DFT results

formula; symmetry; case; functional; result
Pd3Pt5P; Cmcm; -; GGA-PBEsol; "crystal density 16.68 g/cm³; N(E_F) 0.93 per eV per atom"
wurtzite BN; -; substitutional P impurity at the N site, substitution level 1/18; MACE-MPA-0 (machine-learned potential); substitution energy 8.14 eV